Simulation summary

crystal, space group, method, result
CsAuO2, Cmcm, DFT-r2SCAN, quadrupole coupling size (O) 8.79 MHz; highest NQR line (O) 2.57 MHz
Sn6As2Te3S, C2/m, r²SCAN+rVV10, quadrupole coupling size (S) 3.18 MHz; highest NQR line (S) 1.73 MHz
Rb2NaInBi2, Ibam, r²SCAN+rVV10, quadrupole coupling size (Na) 1.35 MHz; highest NQR line (Na) 0.690 MHz; field gradient Vzz (In) 2.75 ×10²¹ V/m²; field gradient's asymmetry (In) 0.18; quadrupole coupling size (In) 51.3 MHz; highest NQR line (In) 8.53 MHz
RbLa2AuS4, Cmcm, r²SCAN+rVV10, quadrupole coupling size (La) 15.8 MHz; highest NQR line (La) 3.30 MHz
BaPd4CuSb2, R-3m, DFT-r2SCAN, quadrupole coupling size (Cu) 6.52 MHz; highest NQR line (Cu) 3.26 MHz; field gradient Vzz (Sb) -2.92 ×10²¹ V/m²; field gradient's asymmetry (Sb) 0.00; quadrupole coupling size (Sb) 38.4 MHz; highest NQR line (Sb) 11.5 MHz
La2Ni4In5, Fmmm, DFT-r2SCAN, quadrupole coupling size (Ni) 12.8 MHz; highest NQR line (Ni) 6.67 MHz
Sr2Pt2Al, Fdd2, DFT-r2SCAN, quadrupole coupling size (Al) 8.29 MHz; highest NQR line (Al) 2.30 MHz
MgIrPdGa, Pmmm, DFT-r2SCAN, quadrupole coupling size (Pd) 72.1 MHz; highest NQR line (Pd) 20.3 MHz; field gradient Vzz (Ga) -6.28 ×10²¹ V/m²; field gradient's asymmetry (Ga) 0.33; quadrupole coupling size (Ga) 26.0 MHz; highest NQR line (Ga) 13.2 MHz
KBiCuCl6, C2, r²SCAN+U+rVV10, quadrupole coupling size (Bi) 168 MHz; highest NQR line (Bi) 27.7 MHz; field gradient Vzz (Cu) -16.8 ×10²¹ V/m²; field gradient's asymmetry (Cu) 0.02; quadrupole coupling size (Cu) 89.6 MHz; highest NQR line (Cu) 44.8 MHz
LaPdSb, P6_3/mmc, r²SCAN+rVV10, quadrupole coupling size (Sb) 124 MHz; highest NQR line (Sb) 37.2 MHz
NaCo2(SeO4)2(OH)·H2O, Cm, r²SCAN+U, quadrupole coupling size (Co) 96.7 MHz; highest NQR line (Co) 19.0 MHz
Zr2O(AsO4)2, Cmce, DFT-r2SCAN, quadrupole coupling size (As) 52.5 MHz; highest NQR line (As) 27.2 MHz
Zr2Rh5GaB2, P4/mbm, DFT-r2SCAN, quadrupole coupling size (Ga) 12.1 MHz; highest NQR line (Ga) 6.05 MHz; field gradient Vzz (B) -0.35 ×10²¹ V/m²; field gradient's asymmetry (B) 0.32; quadrupole coupling size (B) 0.344 MHz; highest NQR line (B) 0.175 MHz
C9H13NOS2, P2_1/m, r²SCAN+rVV10, quadrupole coupling size (N) 2.85 MHz; highest NQR line (N) 2.28 MHz
Sr2ZnAl, Amm2, DFT-r2SCAN, quadrupole coupling size (Al) 6.68 MHz; highest NQR line (Al) 1.83 MHz
CsReF8, P4/nmm, DFT-r2SCAN, quadrupole coupling size (Re) 1121 MHz; highest NQR line (Re) 336 MHz
Ti2Rh3In2, R-3m, DFT-r2SCAN, quadrupole coupling size (In) 131 MHz; highest NQR line (In) 21.8 MHz
Rb2Zr(AsO4)2, P-3, DFT-r2SCAN, quadrupole coupling size (Zr) 1.45 MHz; highest NQR line (Zr) 0.436 MHz; field gradient Vzz (As) -6.08 ×10²¹ V/m²; field gradient's asymmetry (As) 0.00; quadrupole coupling size (As) 45.7 MHz; highest NQR line (As) 22.9 MHz
NaLiThS3, P2_1/m, DFT-r2SCAN, quadrupole coupling size (Li) 0.070 MHz; highest NQR line (Li) 0.035 MHz; field gradient Vzz (Th) 13.2 ×10²¹ V/m²; field gradient's asymmetry (Th) 0.60; quadrupole coupling size (Th) 990 MHz; highest NQR line (Th) 280 MHz
CoPd3Cu2, P4/mmm, DFT-r2SCAN, quadrupole coupling size (Cu) 4.76 MHz; highest NQR line (Cu) 2.38 MHz
YRh2B2, Fddd, DFT-r2SCAN, quadrupole coupling size (B) 1.05 MHz; highest NQR line (B) 0.580 MHz
RbNCl, P21/c, r²SCAN+rVV10, quadrupole coupling size (N) 5.57 MHz; highest NQR line (N) 4.22 MHz; field gradient Vzz (Cl) -0.26 ×10²¹ V/m²; field gradient's asymmetry (Cl) 0.57; quadrupole coupling size (Cl) 0.518 MHz; highest NQR line (Cl) 0.273 MHz
InGa2Sn2, P4/mbm, DFT-r2SCAN, quadrupole coupling size (Ga) 8.19 MHz; highest NQR line (Ga) 4.48 MHz; field gradient Vzz (Sn) -4.54 ×10²¹ V/m²; field gradient's asymmetry (Sn) 0.79
Zr3Mn3Ge2Si, P-62m, DFT-r2SCAN, quadrupole coupling size (Mn) 8.26 MHz; highest NQR line (Mn) 2.43 MHz; field gradient Vzz (Ge) -3.49 ×10²¹ V/m²; field gradient's asymmetry (Ge) 0.00; quadrupole coupling size (Ge) 16.5 MHz; highest NQR line (Ge) 2.76 MHz